We ran r²SCAN on LaIn2 in No. 74 and found that its unit-cell volume is 341.7 Å³ and its number of formula units Z is 4.
We ran r2SCAN+U on Y2MnHfO6 in P21/c and found that its unit-cell volume is 252.2 Å³, its number of formula units Z is 2 and its volume per atom is 12.61 Å³.
When Ni2Ga2O5 in No. 5 is calculated with r2SCAN+U, the unit-cell volume (144 atoms) is 1423 Å³.
When Ti3ZnN in No. 166 is calculated with PBEsol, the unit-cell volume (hexagonal axes, Z = 3) is 200.5 Å³.
When Zr3Pt3Sb4 in No. 220 is calculated with PBE, the unit-cell volume is 852.8 Å³ and the number of formula units Z is 4.
We ran r2SCAN+rVV10 on Tl2HfBr6 in No. 128 and found that its unit-cell volume (Z = 2) is 564.8 Å³.
When Pb2SeTe in No. 31 is calculated with r2SCAN+rVV10, the unit-cell volume is 255.5 Å³ and the number of atoms in the cell is 8.
We ran r²SCAN on Ti4CuO2 in No. 166 and found that its unit-cell volume (hexagonal axes, Z = 3) is 256.4 Å³.
When Ag2TeS3 in No. 9 is calculated with PBEsol, the unit-cell volume is 524.4 Å³ and the number of formula units Z is 4.
When HgBr2 in No. 164 is calculated with HSE06+D3, the unit-cell volume (3 atoms) is 92.03 Å³ and the volume per atom is 30.68 Å³.
We ran PET-OMat-S (machine-learned potential) on RhIn in No. 198 and found that its unit-cell volume (Z = 4) is 140.1 Å³.
We ran PET-MAD-S 1.6 (machine-learned potential) on InAlGe2 in No. 123 and found that its unit-cell volume (4 atoms) is 80.78 Å³ and its volume per atom is 20.19 Å³.
When YAg in Pm-3m is calculated with LDA, the unit-cell volume (2 atoms) is 44.32 Å³ and the volume per atom is 22.16 Å³.
When CaZrP2 in No. 160 is calculated with PET-OMAD-S (machine-learned potential), the unit-cell volume (hexagonal axes, 12 atoms) is 251.8 Å³ and the volume per atom is 20.98 Å³.
We ran r²SCAN on glaserite-type K3ErV2O8 in No. 164 and found that its unit-cell volume (Z = 1) is 226.7 Å³ and its volume per atom is 16.19 Å³.
When Ti3WAl2 in No. 123 is calculated with r2SCAN-L, the unit-cell volume (Z = 1) is 96.42 Å³.